First-principles data

## amorphous In–Ge–Se (19 at.% In, 26 at.% Ge and 55 at.% Se)
r2SCAN+rVV10 results
remark: a learned potential made the glass
density: 5.125 g/cm³
Young's modulus: 31.006 GPa
mean coordination: 3.280
mean bond length: 2.605 Å
formation energy: -0.336 eV/atom

## skutterudite LaRu<sub>4</sub>Sb<sub>12</sub>
DFT-PBEsol results
density: 8.36 g/cm³
energy above competing phases: -34 meV/atom
states at Fermi level: 0.50 per eV per atom